Simulation summary

Crystal, Symmetry, Case, Theory, Remark, Result
Co2Ni2GeSi3, "Fmm2, #42", "(1 1 0) surface plane, 8.8-Å-thick slab", DFT (r2SCAN), -, total magnetic moment per atom 0.19 μ_B/atom
NaPd3Si2 (sodium palladium silicide), "Imm2, #44", hole-type charge carriers, r2SCAN + SOC, "The undoped crystal's own electrons and holes change the coefficient by 10 μV/K or more up to 10²¹ per cm³ at 300 K, up to 10²¹ at 600 K and up to 10²¹ at 900 K, and the second set's often at heavier doping and lower temperature too. Those values, of which some even have their sign reversed, hang on the overlap, and on giving electrons and holes the same relaxation time. HSE06 gives these bands no gap", Seebeck coefficient at 300 K and a carrier concentration of 1e+18 cm⁻³ -9 uV/K; Seebeck coefficient at 300 K and a carrier concentration of 1e+19 cm⁻³ -9 uV/K; Seebeck coefficient at 300 K and a carrier concentration of 1e+20 cm⁻³ -9 uV/K; Seebeck coefficient at 300 K and a carrier concentration of 1e+21 cm⁻³ -8 uV/K
BaPt4Zn9 intermetallic, "I4/mcm, #140", -, DFT (r2SCAN), -, Ba 5p orbital occupancy per atom 6.0; Ba 5p-band center vs. E_F (occupied states) -13.27 eV; Pt 5d orbital occupancy per atom 9.4; Pt 5d-band center vs. E_F (occupied states) -3.31 eV; Zn 3d orbital occupancy per atom 10; Zn 3d-band center vs. E_F (occupied states) -7.47 eV
Mg6NiRh2, P42/mnm, -, DFT (r2SCAN), -, "bare plasma frequency ω_pl 4.64 eV; RMS Fermi velocity 5.31 ×10⁵ m/s; ρλ 13.2 ×10⁻¹⁶ Ω m²; lowest free-carrier plasma energy 4.56 eV; ω_p,max 4.68 eV; electrical resistivity times electron mean free path (ρ·λ) for transport along the best axis 13.0 ×10⁻¹⁶ Ω m²"
a-Co74Fe15Hf11, -, -, DFT (r2SCAN), a learned potential made the glass; this method failed its lab check, κ_L(300 K) 0.74 W/(m K)
HfTi2Te6 (hafnium titanium telluride), "P-31m, #162", -, r2SCAN+rVV10, "metallic, and in good metals electrons carry most of the heat", B/G 1.49; longitudinal wave speed c_L 2.91 km s⁻¹; transverse sound velocity 1.73 km s⁻¹; mean sound speed 1.92 km s⁻¹; Debye temperature θ_D 187 K; lower limit of lattice thermal conductivity 0.38 W/(m K)
Hf5Co4Ru intermetallic, "P4/mmm, #123", -, r2SCAN + SOC, -, local orbital moment on Ru for spin quantisation along the c axis -0.002 μ_B; m_L(Ru) with spins along the a direction 0.006 μ_B
CaSbO2Cl, Cmcm, -, r2SCAN+rVV10, -, volume 16.9 Å^3/atom
amorphous Zn50Ge28W17Al5 oxide, -, -, r2SCAN+rVV10, a learned potential made the glass, density d 5.31 g/cc
Pmn21 Cu3AsS4(010) on R-3m GaGeTe(0001), -, -, r2SCAN+rVV10 with HSE06 band edges, -, VBM of Cu3AsS4 relative to GaGeTe -0.818 eV; CBM of Cu3AsS4 relative to GaGeTe -0.653 eV
Rb5CuP2 (rubidium copper phosphide), "R-3m, #166", -, r2SCAN+rVV10 shifted to the HSE06 gap, -, ordinary index n_o at 589 nm (E ⊥ c) 2.64; refractive index at 589 nm for light polarized along c 3.19
Na2SrOsO6, P21/c, -, DFT (r2SCAN), -, V_zz(Na) -0.88 ×10²¹ V/m²; Na quadrupolar asymmetry parameter η_Q 0.59; unsigned quadrupole coupling constant (QCC) of Na 2.21 MHz; highest Na NQR frequency 1.17 MHz; V_zz(Sr) -6.57 ×10²¹ V/m²; Sr quadrupolar asymmetry parameter η_Q 0.67
PbSn2Mg2Te5, I4mm, "+3% uniaxial strain along [110], other dimensions held", hybrid DFT (HSE06), -, computed bandgap 0.74 eV
Sc2RuZn2 intermetallic, "I4/mmm, #139", -, DFT (r2SCAN), -, 11 component of the elastic stiffness tensor in Voigt notation 189 GPa; 12 component of the elastic stiffness tensor in Voigt notation 65.6 GPa; 13 component of the elastic stiffness tensor in Voigt notation 79.1 GPa; 33 component of the elastic stiffness tensor in Voigt notation 111 GPa; 44 component of the elastic stiffness tensor in Voigt notation 67.0 GPa; 66 component of the elastic stiffness tensor in Voigt notation 60.4 GPa
Ge6Se5Te, "C2/m, #12", under 2 GPa, revM06, -, computed bandgap 1.29 eV
HoB12H12, "C2/c, #15", -, hybrid DFT (HSE06), 4f levels left out, computed direct band gap 1.60 eV
Cs2YbCl4 (cesium ytterbium chloride), "I4/mmm, #139", -, r2SCAN+rVV10, -, ⟨q_Bader⟩(Cs) 0.87 e; ⟨q_Bader⟩(Yb) 1.59 e; ⟨q_Bader⟩(Cl) -0.83 e
CoPd5GeSi2, "Amm2, #38", -, SOGGA11, -, density of electronic states g(E) within roughly 0.2 eV on either side of the Fermi level 0.496 states/eV per atom
V4Cr5Al, P4/mmm, -, DFT (r2SCAN), -, imaginary part of the interband dielectric function at 3 eV 30; imaginary part of the interband dielectric function at 5 eV 9.1
Ca2LaAl3Sn2O12, I41/acd, neutral O vacancy, r2SCAN+rVV10, -, net moment change per monovacancy (ΔM_vac) 0.00 μ_B
RbBaFe3O6 (rubidium barium iron oxide), "C2221, #20", -, hybrid DFT (HSE06), -, computed direct band gap 4.30 eV
Na3UGe2Te6, C2/m, -, hybrid DFT (HSE06), -, computed direct band gap 1.00 eV
GaN(000-1) contacted by TaRh3, -, -, DFT (r2SCAN), -, interface energy per unit area 1.83 J m-2
melt-quenched amorphous In0.81Zn0.12Al0.07O1.44, -, -, r2SCAN+rVV10, a learned potential made the glass, Cahill–Pohl κ_min at 300 K 0.89 W/(m K); high-T Cahill-Watson-Pohl minimum thermal conductivity 1.0 W/(m K); longitudinal wave velocity 5.00 km s⁻¹; v_T 2.46 km s⁻¹
TaCo intermetallic, "P63/mmc, #194", -, DFT (r2SCAN), -, V_zz(Co) -1.96 ×10²¹ V/m²; Co quadrupolar asymmetry parameter η_Q 0.36; unsigned quadrupole coupling constant (QCC) of Co 19.9 MHz; highest Co NQR frequency 4.21 MHz
Ba2Te2SeS, "P1, #1", -, DFT (r2SCAN), -, volume 36.8 Å^3/atom
Ba2Co(AsO4)2, P-1, -, r2SCAN+U shifted to the HSE06 gap, -, n_∞ 1.73; electronic contribution to the dielectric constant 3.00; refractive index at 589 nm 1.75; zero-frequency electronic birefringence Δn(0) 0.045; optical birefringence at 589 nm 0.048; V-number 48
TaRu3 intermetallic, "I4/mmm, #139", -, DFT (r2SCAN), -, N(E_F) 0.98 per eV per atom
Co2C, Pnnm, -, DFT (r2SCAN), -, total magnetic moment per atom 0.00 μ_B/atom
KHgBC3N3Cl, "P21/c, #14", -, DFT (r2SCAN), -, shortest C–N bond length 1.16 angstrom; shortest B–C bond length 1.56 angstrom; shortest Hg–B bond length 2.19 angstrom; shortest Hg–Cl bond length 2.39 angstrom; shortest K–N bond length 2.89 angstrom
Sr6BiAl(BO3)6, R-3, "neutral Bi vacancy, Bi-rich", DFT (r2SCAN), -, defect formation energy (no ionic relaxation) 8.36 eV
MgPb2Se3 (magnesium lead selenide), "P-3m1, #164", (0001)-plane biaxial strain: +1.2%, DFT (r2SCAN), -, harmonic mean of the directional hole effective masses 0.207 m₀; E_strained − E_unstrained 1.966 meV per atom; ⟨σ_∥⟩ (tension positive) 1.006 GPa